Calculated properties

Compound  Symmetry  System  Theory  Remark  Result
LiZnF₄  P2₁/c  -  r²SCAN  -  volume 10.7 Å³ per atom
Al₈NbMo₃N₁₆H₈  P6₃/mmc  -  r²SCAN  -  surface energy of the lowest termination of the easiest face 0.06 J/m²; work function of the lowest termination of the easiest face 1.05 eV
Ge₆Se₅Te  C2/m  (010) plane strained biaxially by -1%  MACE-MPA-0 (machine-learned potential)  -  volume 23.5 Å³ per atom
SrCaZn  I4mm  -  r²SCAN  -  quadrupole coupling size (Ca) 1.06 MHz; highest NQR line (Ca) 0.228 MHz; field gradient Vzz (Zn) -0.05 ×10²¹ V/m²; field gradient's asymmetry (Zn) 0.00; quadrupole coupling size (Zn) 0.139 MHz; highest NQR line (Zn) 0.042 MHz
BiS2  P21  (100) surface, ending in Bi over S  r²SCAN+rVV10  -  tensile surface stress averaged over directions 0.3 N/m
Cu₂CdSiS₄  Pmn2₁  Co(Cd), 1 of 4 replaced  r²SCAN+rVV10  doubtful: it includes the strain energy of another functional's geometry  substitution energy 0.75 eV
IrWO₄  I4₁md  -  vdW-DF-C09  doubtful: it includes the strain energy of another functional's geometry  formation energy -1.57 eV per atom
Cs2LiAmI6  Fm-3m  -  r²SCAN+rVV10  -  magnetisation 0.16 T